First-principles data

With DFT (r2SCAN), we obtain for Ag₄LiF₅ in I4, #79 an electron density-of-states effective mass of 0.70 m_0, an effective conduction band density of states (300 K) of 1.5e+19 cm⁻³, a mh of 3.7 m_0, a m*_DOS,h of 16 m_0, a valence band effective density of states Nv at 300 K of 1.6e+21 cm⁻³ and a splitting of the top two valence bands of 0.00 eV.
Calculations on C₆H₁₂N₂O₃ in P1̄, #2 with r2SCAN+rVV10 yield an electron density-of-states effective mass of 9.5 m_0, an effective conduction band density of states (300 K) of 7.3e+20 cm⁻³, an energy difference between the first and second conduction bands of 0.05 eV, a mh of 4.7 m_0, a m*_DOS,h of 6.4 m_0 and a valence band effective density of states Nv at 300 K of 4e+20 cm⁻³.
With r2SCAN+rVV10, we obtain for C₁₂H₈CoN₈ in P1̄, #2 an electron density-of-states effective mass of 14 m_0, an effective conduction band density of states (300 K) of 1.2e+21 cm⁻³, an energy of the next same-spin conduction band above the lowest conduction band of 0.00 eV, a m*_DOS,h of 12 m_0, a valence band effective density of states Nv at 300 K of 1.1e+21 cm⁻³ and an energy offset ΔE to the next same-spin valence band of 0.07 eV.
With DFT (r2SCAN), we obtain for barium gadolinium fluoride (BaGdF₅) in C2/c, #15 an electron density-of-states effective mass of 32 m_0, an effective conduction band density of states (300 K) of 4.6e+21 cm⁻³, an energy of the next same-spin conduction band above the lowest conduction band of 0.00 eV, an exchange splitting between the conduction band minima of the two spin channels of 1.21 eV, a mh of 14 m_0 and a m*_DOS,h of 7.0 m_0.
Calculations on Na8SnSi6O18 in R-3m with DFT (r2SCAN) yield an electron density-of-states effective mass of 0.50 m_0, an effective conduction band density of states (300 K) of 8.8e+18 cm⁻³, an energy difference between the first and second conduction bands of 1.43 eV, a mh of 10 m_0, a m*_DOS,h of 17 m_0 and a valence band effective density of states Nv at 300 K of 1.7e+21 cm⁻³.
Calculations on Tl3Sr2BiO8 in R3m with DFT (r2SCAN) yield an electron density-of-states effective mass of 0.68 m_0, an effective conduction band density of states (300 K) of 1.4e+19 cm⁻³, an energy difference between the first and second conduction bands of 1.41 eV, a mh of 1.3 m_0, a m*_DOS,h of 6.1 m_0 and a valence band effective density of states Nv at 300 K of 3.8e+20 cm⁻³.
With DFT (r2SCAN), we obtain for KSb2O4(PO4) in C2/c an electron density-of-states effective mass of 0.51 m_0, an effective conduction band density of states (300 K) of 9.2e+18 cm⁻³, an energy difference between the first and second conduction bands of 0.50 eV, a mh of 8.5 m_0, a m*_DOS,h of 12 m_0 and a valence band effective density of states Nv at 300 K of 1e+21 cm⁻³.
Calculations on NaLa2(CO3)3F in P-6m2 with DFT (r2SCAN) yield an electron density-of-states effective mass of 3.7 m_0, an effective conduction band density of states (300 K) of 1.8e+20 cm⁻³, an energy difference between the first and second conduction bands of 0.19 eV, a mh of 2.1 m_0, a m*_DOS,h of 3.5 m_0 and a valence band effective density of states Nv at 300 K of 1.7e+20 cm⁻³.
With DFT (r2SCAN), we obtain for ZnCa₄O₅ in I4, #79 an electron density-of-states effective mass of 0.44 m_0, an effective conduction band density of states (300 K) of 7.3e+18 cm⁻³, an energy difference between the first and second conduction bands of 1.99 eV, a mh of 2.8 m_0, a m*_DOS,h of 16 m_0 and a valence band effective density of states Nv at 300 K of 1.5e+21 cm⁻³.
Calculations on CuRb₂Cl₃F in Amm2, #38 with r2SCAN+rVV10 yield an electron density-of-states effective mass of 13 m_0, an effective conduction band density of states (300 K) of 1.2e+21 cm⁻³, an energy of the next same-spin conduction band above the lowest conduction band of 2.69 eV, a mh of 5.5 m_0, a m*_DOS,h of 10 m_0 and a valence band effective density of states Nv at 300 K of 8e+20 cm⁻³.
Calculations on lithium strontium germanate (Li₂SrGeO₄) in P3₁21, #152 with DFT (r2SCAN) yield an electron density-of-states effective mass of 0.52 m_0, an effective conduction band density of states (300 K) of 9.5e+18 cm⁻³, an energy difference between the first and second conduction bands of 0.65 eV, a mh of 4.4 m_0, a m*_DOS,h of 5.9 m_0 and a valence band effective density of states Nv at 300 K of 3.6e+20 cm⁻³.
Calculations on C12H10CoKN10 in C2/c with r2SCAN+rVV10 yield an electron density-of-states effective mass of 13 m_0, an effective conduction band density of states (300 K) of 1.2e+21 cm⁻³, an energy difference between the first and second conduction bands of 0.00 eV, a mh of 6.1 m_0, a m*_DOS,h of 5.2 m_0 and a valence band effective density of states Nv at 300 K of 3e+20 cm⁻³.